Computed values

Task: estimate the HSE06 result for AgAuZrMg (F-43m, #216).
Answer: unit cell volume 300.9 Å³, number of atoms in the cell 16 and volume per atom 18.81 Å³

Q: What does r2SCAN give for paratellurite (TeO2)?
A: The unit cell volume is 180.8 Å³ and the number of atoms in the cell is 12.

Task: estimate the r2SCAN result for Ga2Ta4C (C2/m, #12).
Answer: volume of the conventional unit cell 220.1 Å³ and number of formula units Z 2

Q: What does r2SCAN give for HfTaO4 (P4/nmm)?
A: The unit cell volume (Z = 2) is 125.5 Å³.